Formula; Space group; Case; Theory; Remark; Result
Cd2MgTe4Zn; No. 82; Tm_Cd defect, site 2c at 0 0.5 0.25, in the growth that favours it most; r2SCAN+rVV10 with HSE06 band edges; further charges may be stable; "formation energy (charge +1, Fermi level at VBM) -0.10 eV; formation energy (charge -1, Fermi level at VBM) 4.12 eV"
orthorhombic GeS2; -; Al_Ge defect, site 8a at 0 0 0, in the growth that favours it most; r2SCAN+rVV10 with HSE06 band edges; -; "formation energy (charge +1, Fermi level at VBM) 1.01 eV; formation energy (charge 0, Fermi level at VBM) 1.07 eV; formation energy (charge -1, Fermi level at VBM) 2.16 eV"
wurtzite OZn; -; Ge_Zn defect, in the growth that favours it most; r2SCAN with HSE06 band edges; further charges may be stable; formation energy (charge +2, Fermi level at VBM) -3.88 eV
La4N2Se3; C2/c; La vacancy, site 8f at 0.16 0.42 0.57, in the growth that favours it most; r2SCAN+rVV10 with HSE06 band edges; -; "formation energy (charge +3, Fermi level at VBM) 0.49 eV; formation energy (charge +2, Fermi level at VBM) 1.43 eV; formation energy (charge -1, Fermi level at VBM) 6.43 eV; formation energy (charge -2, Fermi level at VBM) 7.59 eV; formation energy (charge -3, Fermi level at VBM) 8.54 eV"
Cd4SeS3; R3m; Se on Cd's site, site 3a at 0 0 0.5, in the growth that favours it most; r2SCAN+rVV10 with HSE06 band edges; further charges may be stable; "formation energy (charge +2, Fermi level at VBM) 1.46 eV; formation energy (charge +1, Fermi level at VBM) 1.44 eV; formation energy (charge 0, Fermi level at VBM) 1.81 eV; formation energy (charge -1, Fermi level at VBM) 3.37 eV; formation energy (charge -2, Fermi level at VBM) 5.15 eV"
O10Sc2Se3; No. 14; V_O defect, site 4e at 0.27 0.72 0.88, in equilibrium with the phases into which the crystal would decompose; r2SCAN with HSE06 band edges; "further charges may be stable; From another starting structure this defect rearranged the whole cell, so a lower form exists, its energies are upper limits, and its levels may be wrong"; "formation energy (charge +1, Fermi level at VBM) -0.10 eV; formation energy (charge 0, Fermi level at VBM) 0.62 eV"
CsLiHgS2; Cmme; Li on Hg's site, in the growth that favours it most; r2SCAN+rVV10 with HSE06 band edges; -; "formation energy (charge +1, Fermi level at VBM) 0.39 eV; formation energy (charge 0, Fermi level at VBM) 1.36 eV; formation energy (charge -1, Fermi level at VBM) 2.48 eV"
anhydrite II (CaO4S); -; Na_Ca defect, in the growth that favours it most; r2SCAN with HSE06 band edges; further charges may be stable; "formation energy (charge 0, Fermi level at VBM) 1.09 eV; formation energy (charge -1, Fermi level at VBM) 2.80 eV"
GeMg2O4; No. 74; H_i defect, in the growth that favours it most; r2SCAN with HSE06 band edges; -; "formation energy (charge +1, Fermi level at VBM) -1.73 eV; formation energy (charge -1, Fermi level at VBM) 7.11 eV"
In5RbS8; No. 12; S_In defect, site 4i at 0.21 0 0.84, in the growth that favours it most; r2SCAN with HSE06 band edges; further charges may be stable; "formation energy (charge +1, Fermi level at VBM) -0.01 eV; formation energy (charge 0, Fermi level at VBM) 1.50 eV; formation energy (charge -1, Fermi level at VBM) 2.91 eV"
3R-MoS2; R3m; S vacancy, site 3a at 0 0 0.42, in the growth that favours it most; r2SCAN+rVV10 with HSE06 band edges; -; "formation energy (charge 0, Fermi level at VBM) 1.64 eV; formation energy (charge -1, Fermi level at VBM) 2.58 eV; formation energy (charge -2, Fermi level at VBM) 4.09 eV; formation energy (charge -3, Fermi level at VBM) 5.86 eV"
BaB2Se4; Cc; interstitial Se, in the growth that favours it most; r2SCAN+rVV10 with HSE06 band edges; -; "formation energy (charge +2, Fermi level at VBM) -0.17 eV; formation energy (charge +1, Fermi level at VBM) 0.55 eV; formation energy (charge 0, Fermi level at VBM) 0.87 eV; formation energy (charge -1, Fermi level at VBM) 3.02 eV; formation energy (charge -2, Fermi level at VBM) 5.42 eV"
CaGa2Se4; No. 70; N_Se defect, site 32h at 0.0 0.09 0.25, in the growth that favours it most; r2SCAN with HSE06 band edges; further charges may be stable; "formation energy (charge 0, Fermi level at VBM) 2.95 eV; formation energy (charge -1, Fermi level at VBM) 3.67 eV"
S3Sb2; No. 12; Sb_i defect, in the growth that favours it most; r2SCAN+rVV10 with HSE06 band edges; further charges may be stable; "formation energy (charge +3, Fermi level at VBM) -2.04 eV; formation energy (charge +2, Fermi level at VBM) -0.71 eV; formation energy (charge +1, Fermi level at VBM) -0.27 eV"
chalcopyrite BeP2Sn; -; V_P defect, in the growth that favours it most; r2SCAN with HSE06 band edges; -; "formation energy (charge +1, Fermi level at VBM) 0.94 eV; formation energy (charge 0, Fermi level at VBM) 1.61 eV; formation energy (charge -1, Fermi level at VBM) 2.78 eV"
orthorhombic Sb2Se3; -; As_Sb defect, site 4c at 0.36 0.25 0.96, in the growth that favours it most; r2SCAN+rVV10 with HSE06 band edges; -; formation energy (charge 0, Fermi level at VBM) 0.09 eV